| Compound | Space group | Theory | Remark | Result |
|---|---|---|---|---|
| tetragonal LLF | - | AM05 | - | unit-cell volume 280.6 Å³; number of formula units Z 4 |
| TaMoS2Te2 | P-6m2 | vdW-DF-cx | - | unit-cell volume (Z = 1) 129.3 Å³ |
| InAl4Sb4P | Cm | GGA-PBEsol | - | unit-cell volume 560.9 Å³; number of formula units Z 2; volume per atom 28.04 Å³ |
| layered perovskite strontium pyroniobate | Cmc2_1 | HSE | - | unit-cell volume 610.3 Å³; number of atoms in the cell 44 |
| V5IrGa2 | I4/mmm | r²SCAN | - | unit-cell volume 217.2 Å³; number of formula units Z 2; volume per atom 13.57 Å³ |
| Sr2RuPbO6 | C2/m | MACE-MPA-0 (machine-learned potential) | - | unit-cell volume 276.1 Å³; number of atoms in the cell 20 |
| SiPO3N | R3 | r²SCAN | - | unit-cell volume (hexagonal axes) 965.5 Å³; number of atoms in the cell 54; volume per atom 17.88 Å³ |
| NaLiCuOF2 | I4/mmm | r²SCAN | - | unit-cell volume (24 atoms) 258.5 Å³ |
| CdMn2I6 | C2/m | r2SCAN+U+rVV10 | - | unit-cell volume 702.9 Å³; number of formula units Z 2 |
| Ru3Pd3Al5In | Cmm2 | r²SCAN | - | unit-cell volume (Z = 2) 342.2 Å³ |
| scheelite-type barium tungstate | - | PET-OMat-S (machine-learned potential) | - | unit-cell volume 424.3 Å³; number of atoms in the cell 24 |
| Pb4SSeTe2 | P2/m | GGA-PBE | - | unit-cell volume 254.6 Å³; number of formula units Z 1 |
| NbW3 | Fm-3m | SevenNet-l3i5 (machine-learned potential) | - | unit-cell volume 267.2 Å³; number of formula units Z 4; volume per atom 16.70 Å³ |
| Pb2TiZrO6 | Amm2 | MACE-MPA-0 (machine-learned potential) | doubtful: it relaxed to a cell whose proportions differ from the given one's by over 8% | unit-cell volume (20 atoms) 297.6 Å³; volume per atom 14.88 Å³ |
| Ti2ReB2 | P4/mbm | GGA-PBEsol | - | unit-cell volume (10 atoms) 109.2 Å³ |
| UCoGa5 | P4/mmm | GGA-PBEsol | - | unit-cell volume (7 atoms) 115.1 Å³ |
| Zr3PdPtNiAl3 | P-6 | GGA-PBEsol | - | unit-cell volume 151.1 Å³; number of atoms in the cell 9 |
| Rh2Pd13 | P-1 | r²SCAN | - | unit-cell volume (15 atoms) 223.5 Å³ |
| V2Co | P-3m1 | r²SCAN | doubtful | unit-cell volume (Z = 2) 73.70 Å³; volume per atom 12.28 Å³ |
| platinum ditelluride | P-3m1 | LDA | - | unit-cell volume 72.47 Å³; number of formula units Z 1 |
| Li2CdSiSe4 | I-4 | r2SCAN+D3(BJ) | - | unit-cell volume 379.7 Å³; number of atoms in the cell 16; volume per atom 23.73 Å³ |
| delafossite copper tantalum nitride | - | r²SCAN | - | unit-cell volume (hexagonal axes, 12 atoms) 148.4 Å³; volume per atom 12.37 Å³ |
| CaPdO3 | Cmcm | r²SCAN | - | unit-cell volume 224.2 Å³; number of atoms in the cell 20 |
| BaSrCdAs2 | Cmc2_1 | r2SCAN+D3(BJ)-ATM | - | unit-cell volume 602.3 Å³; number of formula units Z 4 |
| Na2MgBr2Cl2 | I4/mmm | PET-MAD-S 1.6 (machine-learned potential) | - | unit-cell volume 365.4 Å³; number of formula units Z 2; volume per atom 26.10 Å³ |
| Re2Si | Pbam | r²SCAN | - | unit-cell volume (Z = 8) 330.2 Å³ |
| Dy2CuGe4O12 | P-1 | r²SCAN | - | unit-cell volume 250.4 Å³; number of atoms in the cell 19 |
| Cd4ZnS5 | Imm2 | Stillinger-Weber (force field) | - | unit-cell volume (20 atoms) 474.9 Å³; volume per atom 23.74 Å³ |
| Ba2Mo2PO5 | P4/mmm | HSE12s | - | unit-cell volume (10 atoms) 142.3 Å³; volume per atom 14.23 Å³ |
| Hf4AlGe7 | I-4m2 | r²SCAN | - | unit-cell volume 423.6 Å³; number of atoms in the cell 24; volume per atom 17.65 Å³ |
| copper(II) hexafluorotitanate | P4/mmm | r2SCAN+U | - | unit-cell volume 122.2 Å³; number of formula units Z 1 |
| Ti2InC MAX phase | - | vdW-DF-cx | - | unit-cell volume 117.8 Å³; number of atoms in the cell 8 |